formula  symmetry  case  theory  remark  result
CaYAgTe3  C2/m  -  r²SCAN+rVV10 shifted to the HSE06 gap  -  computed onset above band gap 0.74 eV; onset of direct absorption at 10 per μm 2.49 eV; direct absorption at 589 nm 2.8 per μm; efficiency of an ideal solar cell 0.5 μm thick by direct absorption 14.7 %
monoclinic C4H11NO4  P2_1  -  r²SCAN+rVV10  -  mean Bader charge (C) 0.65 e; mean Bader charge (H) 0.33 e; mean Bader charge (O) -1.26 e; mean Bader charge (N) -1.16 e
tetragonal CuCd2InS4  I-42m  300 K  r2SCAN  -  lattice thermal conductivity 7.9 W/(m K); isotopically pure lattice thermal conductivity 8.0 W/(m K); lattice thermal conductivity in 100 nm grains 3.3 W/(m K); lattice thermal diffusivity 4.8 mm²/s; isochoric heat capacity 1.65 MJ/(m³ K); heat capacity weighted anharmonic linewidth percent of frequency 1.9
trigonal EuAl2Si2O8  P-3  -  r2SCAN  -  formation energy -3.2 eV/atom
monoclinic Bi6TiO8(PO4)2  C2  -  r2SCAN  -  distance to the next valence band 0.01 eV
rhombohedral zinc silicon arsenide  R3m  -  r2SCAN  without LO-TO splitting  highest zone-center phonon 441 cm-1
monoclinic Ta3W  Cm  -  r2SCAN  -  states at the Fermi level 0.99 per eV per atom
monoclinic KPdNpTe3  P2_1/m  -  r²SCAN+rVV10  -  largest spin moment within a sphere 3.53 μB
orthorhombic Mn3Sb2O4I4  Cmce  -  r²SCAN+U+rVV10  -  energy above hull 0.0 meV/atom; density 4.91 g/cm³; formation energy with spin-orbit coupling -1.290 eV/atom
rhombohedral ScTiO3  R-3  -  r²SCAN+U (on a learned potential's structures, which DFT didn't relax again where its forces were small, with any size correction from that potential's own relaxations)  here with no correction for the supercell's size  migration barrier for O by vacancies in all three directions 1.01 eV
hexagonal Sr3MnN3  P6_3/m  -  PBEsol  -  plasma energy (carriers by spin, majority) 1.4 eV; states at Fermi level (carriers by spin, majority) 0.68 per eV per atom; electron phonon coupling lambda (carriers by spin, majority) 1.30; transport electron phonon coupling (carriers by spin, majority) 1.41; plasma energy (carriers by spin, minority) 0.80 eV; states at Fermi level (carriers by spin, minority) 0.08 per eV per atom
trigonal ScLiS2  P3m1  -  r2SCAN  -  lowest optical phonon at the zone centre (negative if imaginary) 165.6 cm⁻¹; mean electronic relative permittivity 5.418; long-wavelength refractive index (mean over directions) 2.328; birefringence (extraordinary less ordinary index) -0.421
orthorhombic BaYbMnSe3  Cmcm  -  r²SCAN+rVV10  -  nearest neighbours (Mn–Se) 2.48 Å; nearest neighbours (Yb–Se) 2.86 Å; nearest neighbours (Ba–Se) 3.28 Å
cubic double perovskite strontium aluminum tantalate  -  temperature: 300  HSE06  -  lattice thermal conductivity along c at 300 K by the Boltzmann equation in HSE06 9.11 W/(m K)
CaNiSnGe2  I4mm  -  r2SCAN  -  volume 20 Å³/atom
monoclinic LaRhAu  P2_1/c  -  r2SCAN  -  states at the Fermi level 0.40 per eV per atom